First-principles data

[DFT-r2SCAN] Pd-Cu-Au compound Pd₅Cu₆Au in Immm, No. 71: E_hull = 0.0 meV atom⁻¹, cohesive energy (E_coh) = 4.08 eV per atom, density of states at the Fermi level = 0.26 per eV per atom, band value of the electronic specific heat coefficient = 7.2 mJ/(mol K²), ρ = 11.46 g cm⁻³, heat of formation with spin-orbit effects included = -0.141 eV per atom
[DFT-r2SCAN] Ti-Ni-Ga compound TiNi₉Ga₂ in P4/mmm, No. 123: E_hull = 0.0 meV atom⁻¹, cohesive energy (E_coh) = 4.70 eV per atom, density of states at the Fermi level = 0.63 per eV per atom, band value of the electronic specific heat coefficient = 17.9 mJ/(mol K²), ρ = 8.87 g cm⁻³
[DFT-r2SCAN] Cu-Ag-Au compound CuAg₆Au₁₂ in R3̄, No. 148: E_hull = 33 meV atom⁻¹, cohesive energy (E_coh) = 3.31 eV per atom, density of states at the Fermi level = 0.28 per eV per atom, band value of the electronic specific heat coefficient = 12.3 mJ/(mol K²), ρ = 15.67 g cm⁻³, heat of formation with spin-orbit effects included = -0.033 eV per atom
[r2SCAN+rVV10] cesium cerium thorium selenide Cs₃CeTh₂Se₆ in C2/m, No. 12: E_hull = 22 meV atom⁻¹, cohesive energy (E_coh) = 4.82 eV per atom, density of states at the Fermi level = 0.72 per eV per atom, band value of the electronic specific heat coefficient = 20.5 mJ/(mol K²), ρ = 6.05 g cm⁻³, heat of formation with spin-orbit effects included = -1.858 eV per atom